Simulation summary

| compound | symmetry | method | remark | result |
|---|---|---|---|---|
| Sc2Ru4ZnGa | P4/mmm | MACE-MPA-0 (machine-learned potential) | - | unit cell volume 121.9 Å³; number of atoms in the cell 8; volume per atom 15.24 Å³ |
| Cu2YZr | Fm-3m | HISS | doubtful | cell volume 310.9 Å³; number of formula units Z 4 |
| Ac5Ir2O12 | C2/m | r2SCAN | - | unit cell volume 637.6 Å³; number of formula units Z 2 |
| BrIrS | R-3 | r²SCAN+rVV10 | - | conventional cell volume (hexagonal axes) 1075 Å³; number of formula units Z 18 |
| Au5Mn | C2/m | PBEsol | - | cell volume V (12 atoms) 198.8 Å³ |
| IrLiS2 | P-3m1 | SevenNet-l3i5 (machine-learned potential) | - | volume of the unit cell 65.49 Å³; number of atoms in the cell 4 |
| CsCl-type CsBr | Pm-3m | PET-OMAD-S (machine-learned potential) | - | cell volume (Z = 1) 76.12 Å³ |
| In2MnS2Se2 | R3m | r²SCAN+rVV10 | - | unit-cell volume (hexagonal axes) 519.8 Å³; number of formula units Z 3 |
| F6GeMn | P-1 | MACE-MPA-0 (machine-learned potential) | - | unit cell volume 116.8 Å³; number of formula units Z 1 |
| HSY | P63/mmc | PBEsol | - | cell volume V 87.49 Å³; number of atoms in the cell 6 |
| CRe3 | P-6m2 | r2SCAN | - | cell volume 49.36 Å³; number of formula units Z 1; volume per atom 12.34 Å³ |
| MgLaCuAu | R3m | WC | - | volume of the unit cell (hexagonal axes, 12 atoms) 259.4 Å³ |
| Al3AsP2 | I-4m2 | PET-MAD-S 1.6 (machine-learned potential) | - | unit cell volume 255.6 Å³; number of formula units Z 2; volume per atom 21.30 Å³ |
| cotunnite (Cl2Pb) | - | r2SCAN | - | volume of the unit cell 325.7 Å³; number of formula units Z 4; volume per atom 27.14 Å³ |
| Cd4S5Sn | I4/mmm | HISS | - | unit cell volume 417.7 Å³; number of formula units Z 2; volume per atom 20.89 Å³ |
| Ir11Ni | P-6m2 | PBEsol | - | conventional cell volume 166.2 Å³; number of atoms in the cell 12 |
| NiAsS | Pca21 | MACE-MPA-0 (machine-learned potential) | - | volume of the conventional unit cell (12 atoms) 185.3 Å³; volume per atom 15.44 Å³ |
| NaCl-type ILi | - | LDA | - | cell volume V 195.5 Å³; number of formula units Z 4 |
| hcp Ru | - | PBEsol | - | unit-cell volume 26.63 Å³; number of atoms in the cell 2 |
| AlBS4Sr | P4/nbm | PBE | - | cell volume V (14 atoms) 302.5 Å³; volume per atom 21.61 Å³ |
| Mg3Cd2BeS3Te3 | Cm | r2SCAN | - | unit cell volume (Z = 2) 641.9 Å³ |
| Cu2Ga4In | C2/m | PET-OMAD-S (machine-learned potential) | - | volume of the unit cell (14 atoms) 236.5 Å³ |
| AlGe5LuMn6 | P6mm | r2SCAN | - | unit-cell volume (Z = 1) 189.0 Å³; volume per atom 14.54 Å³ |
| ZnPt2In | Pmm2 | LDA | - | unit cell volume (4 atoms) 61.96 Å³; volume per atom 15.49 Å³ |
| Ca8NiIn2 | C2/m | r2SCAN | - | unit cell volume 692.8 Å³; number of atoms in the cell 22 |
| AlBa2Ga | R3m | TM | - | unit cell volume (hexagonal axes) 464.9 Å³; number of formula units Z 3 |
| GePbS6Se2Zr2 | Cm | r²SCAN+D3(BJ) | - | unit cell volume (24 atoms) 567.8 Å³ |
| BaSi3Zn | I4mm | PBEsol | - | unit cell volume (10 atoms) 198.3 Å³ |
| CdC6H6O6N2·5H2O | C2/c | r²SCAN+rVV10 | - | cell volume V (Z = 4) 1233 Å³; volume per atom 8.560 Å³ |
| MgRhSi2 | Cmcm | r²SCAN+D3(BJ)-ATM | - | volume of the conventional unit cell 238.8 Å³; number of atoms in the cell 16 |
| BeNa2Se3SiTe | P1 | PET-MAD-S 1.6 (machine-learned potential) | - | unit cell volume 199.7 Å³; number of atoms in the cell 8 |
| α-Ni2O4Si | - | HSE06 | - | unit cell volume (Z = 4) 283.9 Å³ |